Computed values

With r²SCAN with spin-orbit coupling, by independent particles and with the shift to HSE06's gap, where absorption reaches 1 per μm, we obtain for CaTe₂O₅ (space group P2₁/c) (gap: HSE06, wavelength: 589, thickness: 500) (remark: by direct transitions alone, 0.18 eV above the indirect gap) a photon energy at α = 1 × 10⁴ cm⁻¹ including spin-orbit coupling (SOC) of 4.77 eV.
With r²SCAN with spin-orbit coupling, by independent particles and with the shift to HSE06's gap, where absorption reaches 1 per μm, we obtain for chalcopyrite CdSiAs₂ (gap: HSE06, wavelength: 589, thickness: 500) a photon energy at α = 1 × 10⁴ cm⁻¹ including spin-orbit coupling (SOC) of 1.58 eV.